{"formula": "Ge2Si3", "sg": "Imma", "case": "-2% biaxial strain in the (010) plane", "xc": "MACE-MPA-0 (machine-learned potential)", "ΔE vs. the undeformed cell [meV/atom]": 9.165, "mean in-plane stress σ∥ (positive = tensile) [GPa]": -3.503}
{"formula": "GeSiO4", "sg": "Fdd2", "case": "+3% uniaxial strain along [001], other dimensions held", "xc": "rigid-ion Morse (force field)", "ΔE vs. the undeformed cell [meV/atom]": 6.461, "stress along the uniaxial loading direction (positive for tension) [GPa]": 4.476}
{"formula": "GaIn5As3Sb3", "sg": "No. 25", "case": "+3.6% uniaxial strain along [100], other dimensions held", "xc": "PET-OMat-S (machine-learned potential)", "ΔE vs. the undeformed cell [meV/atom]": 9.410, "stress along the uniaxial loading direction (positive for tension) [GPa]": 2.550}
{"formula": "Mg2SiO4", "sg": "P-3m1", "case": "+1.5% biaxial strain in the (0001) plane, other dimensions held", "xc": "rigid-ion Morse (force field)", "ΔE vs. the undeformed cell [meV/atom]": 3.370, "mean in-plane stress σ∥ (positive = tensile) [GPa]": 3.203}
{"formula": "GaAlPAs", "sg": "No. 25", "case": "-1% biaxial strain in the (001) plane", "xc": "GFN1-xTB (tight binding)", "ΔE vs. the undeformed cell [meV/atom]": 1.371, "mean in-plane stress σ∥ (positive = tensile) [GPa]": -0.997}
{"formula": "magnesium mercury zinc telluride MgHg2Zn3Te6", "sg": "No. 156", "case": "-3.6% uniaxial strain along [0001], other dimensions held", "xc": "r²SCAN", "ΔE vs. the undeformed cell [meV/atom]": 11.35, "stress along the uniaxial loading direction (positive for tension) [GPa]": -3.257}
{"formula": "lithium sodium indium chloride Li2NaInCl6", "sg": "No. 146", "case": "-2.4% biaxial strain in the (10-10) plane, other dimensions held", "xc": "PET-OMat-S (machine-learned potential)", "ΔE vs. the undeformed cell [meV/atom]": 4.765, "mean in-plane stress σ∥ (positive = tensile) [GPa]": -1.486}
{"formula": "mercury selenide HgSe", "sg": "No. 154", "case": "-2.25% uniaxial strain along [1-100]", "xc": "LDA", "ΔE vs. the undeformed cell [meV/atom]": 1.800, "stress along the uniaxial loading direction (positive for tension) [GPa]": -0.950}
{"formula": "3R-MoSe2", "case": "+0.5% uniaxial strain along [1-100]", "xc": "GFN1-xTB (tight binding)", "ΔE vs. the undeformed cell [meV/atom]": 0.183, "stress along the uniaxial loading direction (positive for tension) [GPa]": 0.582}
{"formula": "gold indium telluride AuInTe2", "sg": "No. 1", "case": "-0.8% biaxial strain in the (001) plane", "xc": "GGA-PBEsol", "ΔE vs. the undeformed cell [meV/atom]": 0.776, "mean in-plane stress σ∥ (positive = tensile) [GPa]": -0.514}
{"formula": "ordered Hf0.5Ti0.5O2", "sg": "No. 113", "case": "-0.8% biaxial strain in the (001) plane", "xc": "GGA-PBEsol", "ΔE vs. the undeformed cell [meV/atom]": 1.897, "mean in-plane stress σ∥ (positive = tensile) [GPa]": -3.049}
{"formula": "Mg4S2SeTe", "sg": "No. 156", "case": "+1% biaxial strain in the (0001) plane", "xc": "GGA-PBEsol", "ΔE vs. the undeformed cell [meV/atom]": 1.081, "mean in-plane stress σ∥ (positive = tensile) [GPa]": 0.668}
{"formula": "cadmoselite (CdSe)", "case": "-1% uniaxial strain along [1-100]", "xc": "MACE-MPA-0+D3(BJ) (machine-learned potential)", "ΔE vs. the undeformed cell [meV/atom]": 0.285, "stress along the uniaxial loading direction (positive for tension) [GPa]": -0.313}
{"formula": "indium aluminum selenide InAlSe3", "sg": "No. 36", "case": "+3% biaxial strain in the (010) plane", "xc": "r2SCAN+D3(BJ)", "ΔE vs. the undeformed cell [meV/atom]": 15.94, "mean in-plane stress σ∥ (positive = tensile) [GPa]": 3.240}
{"formula": "zirconium palladium silicide Zr2PdSi2", "sg": "No. 71", "case": "+1% uniaxial strain along [010]", "xc": "PET-MAD-S 1.6 (machine-learned potential)", "ΔE vs. the undeformed cell [meV/atom]": 0.867, "stress along the uniaxial loading direction (positive for tension) [GPa]": 1.717}
{"formula": "C14H12Cl6Si2", "sg": "No. 2", "case": "+1.5% biaxial strain in the (001) plane", "xc": "rVV10", "ΔE vs. the undeformed cell [meV/atom]": 0.119, "mean in-plane stress σ∥ (positive = tensile) [GPa]": 0.276}
{"formula": "sodium lutetium ruthenium hydride NaLuRuH6", "sg": "No. 216", "case": "+6.75% shear strain between [110] and [001]", "xc": "r²SCAN", "ΔE vs. the undeformed cell [meV/atom]": 6.673, "stress in shear [GPa]": 3.482}
{"formula": "cadmium zinc sulfide CdZn5S6", "sg": "No. 146", "case": "+3% uniaxial strain along [11-20]", "xc": "Stillinger-Weber (force field)", "ΔE vs. the undeformed cell [meV/atom]": 4.447, "stress along the uniaxial loading direction (positive for tension) [GPa]": 2.348}
{"formula": "NaCuC2", "sg": "P4/mmm", "case": "+2% biaxial strain in the (110) plane", "xc": "r²SCAN", "ΔE vs. the undeformed cell [meV/atom]": 9.858, "mean in-plane stress σ∥ (positive = tensile) [GPa]": 4.402}
{"formula": "tungsten titanium oxide WTi3O8", "sg": "No. 71", "case": "+2.4% biaxial strain in the (001) plane", "xc": "MACE-MPA-0 (machine-learned potential)", "ΔE vs. the undeformed cell [meV/atom]": 16.45, "mean in-plane stress σ∥ (positive = tensile) [GPa]": 9.380}
{"formula": "manganese silicide Mn5Si3", "sg": "No. 193", "case": "+1% biaxial strain in the (0001) plane", "xc": "GGA-PBEsol", "ΔE vs. the undeformed cell [meV/atom]": 3.211, "mean in-plane stress σ∥ (positive = tensile) [GPa]": 5.201}
{"formula": "scandium palladium antimonide Sc2PdSb3", "sg": "No. 115", "case": "+1.5% biaxial strain in the (001) plane", "xc": "r²SCAN", "remark": "doubtful", "ΔE vs. the undeformed cell [meV/atom]": 4.667}
{"formula": "Ta3Nb3As3Sb2P", "sg": "No. 5", "case": "-0.75% biaxial strain in the (001) plane", "xc": "GGA-PBEsol", "ΔE vs. the undeformed cell [meV/atom]": 2.533, "mean in-plane stress σ∥ (positive = tensile) [GPa]": -3.050}
{"formula": "Ag2GeSiTe4", "sg": "No. 42", "case": "+2% uniaxial strain along [001], other dimensions held", "xc": "r²SCAN", "ΔE vs. the undeformed cell [meV/atom]": 1.472, "stress along the uniaxial loading direction (positive for tension) [GPa]": 0.809}
{"formula": "zinc-blende GaAs", "sg": "F-43m", "case": "-1% biaxial strain in the (110) plane", "xc": "PBEsol+D3", "ΔE vs. the undeformed cell [meV/atom]": 2.163, "mean in-plane stress σ∥ (positive = tensile) [GPa]": -1.547}
{"formula": "La4Ni6Au2SiGe7", "sg": "No. 121", "case": "+2% biaxial strain in the (001) plane", "xc": "HSE06", "remark": "doubtful", "ΔE vs. the undeformed cell [meV/atom]": 7.305}
{"formula": "InAl3As2P2", "sg": "No. 156", "case": "-1% uniaxial strain along [11-20]", "xc": "PET-OMAD-S (machine-learned potential)", "ΔE vs. the undeformed cell [meV/atom]": 0.709, "stress along the uniaxial loading direction (positive for tension) [GPa]": -0.977}
{"formula": "Ta2CoAl3", "sg": "R-3m", "case": "+1% uniaxial strain along [11-20]", "xc": "EAM (force field)", "remark": "doubtful: it relaxed to a cell whose proportions differ from the given one's by over 8%", "ΔE vs. the undeformed cell [meV/atom]": 0.466, "stress along the uniaxial loading direction (positive for tension) [GPa]": 0.930}
{"formula": "rock-salt NaF", "case": "+3% biaxial strain in the (111) plane, other dimensions held", "xc": "r²SCAN", "ΔE vs. the undeformed cell [meV/atom]": 8.506, "mean in-plane stress σ∥ (positive = tensile) [GPa]": 3.563}
{"formula": "scheelite-type ZrSiO4", "case": "+1.5% biaxial strain in the (110) plane, other dimensions held", "xc": "CHGNet 0.3.0 (machine-learned potential)", "ΔE vs. the undeformed cell [meV/atom]": 6.777, "mean in-plane stress σ∥ (positive = tensile) [GPa]": 6.612}
{"formula": "face-centered cubic Rh", "case": "-1% uniaxial strain along [110]", "xc": "GFN1-xTB (tight binding)", "ΔE vs. the undeformed cell [meV/atom]": 0.892, "stress along the uniaxial loading direction (positive for tension) [GPa]": -2.413}
{"formula": "intermetallic TaNb10", "sg": "No. 12", "case": "+1% biaxial strain in the (001) plane", "xc": "PET-OMat-S (machine-learned potential)", "ΔE vs. the undeformed cell [meV/atom]": 1.033, "mean in-plane stress σ∥ (positive = tensile) [GPa]": 0.911}